Computed values

Q: What does r²SCAN+rVV10 give for CsTlHgSe2 (P2/c)?
A: The principal component of the electric field gradient at the cesium site is -2.81 ×10²¹ V/m², the η of the EFG at Cs is 0.93, the Cs quadrupolar coupling magnitude is 0.233 MHz, the highest-frequency Cs NQR line is 0.045 MHz, the principal component of the electric field gradient at the thallium site is 25.6 ×10²¹ V/m² and the η of the EFG at Tl is 0.41.

Task: estimate the LDA+U result for As$_2$BiLa$_3$ (P$\bar{3}$m1) (with the lattice vectors of Y$_3$As$_2$Bi).
Answer: DOS near E$_F$ (about ±0.2 eV) 0.270 states/eV per atom

Q: What does r²SCAN+rVV10 give for SiS2-type beryllium diiodide (at T = 600 K)?
A: The 50% quantile of the κ$_L$-weighted phonon frequency distribution is 53 1/cm and the 90% quantile of the κ$_L$-weighted phonon frequency distribution is 395 1/cm.

Q: What does r2SCAN meta-GGA give for copper dissolved at low concentration in hP12-tungsten diboride (P6$_3$/mmc) (remark: it replaces W; with a chemical potential of -0.51 eV for the replaced atom)?
A: The solution energy referenced to the solute's elemental chemical potential is 1.16 eV.